Cs₂Al₂O(AsO₄)₂ in P1̄; DFT-r2SCAN; calculated least direct gap: 4.84 eV
LiAgSr₂Br₆ in R3; r2SCAN+rVV10; calculated least direct gap: 3.70 eV
Cs₂AgIrCl₆ in Fm3̄m; DFT-HSE06; calculated least direct gap: 2.18 eV; calculated band gap with spin-orbit coupling: 2.02 eV; calculated least direct gap with spin-orbit coupling: 2.02 eV
ThZr₂O₆ in P3̄1m; DFT-HSE06; calculated least direct gap: 5.79 eV; calculated band gap with spin-orbit coupling: 5.70 eV